DFT results

formula, space group, case, theory, remark, result
RbTbCdTe3, Cmcm, -, r2SCAN+rVV10, -, heat of formation -1.3 eV/atom
KScO2 (potassium scandium oxide), No. 194, on the lattice of KLuO2, r2SCAN, without LO-TO splitting, highest optical phonon frequency at Γ 552 cm-1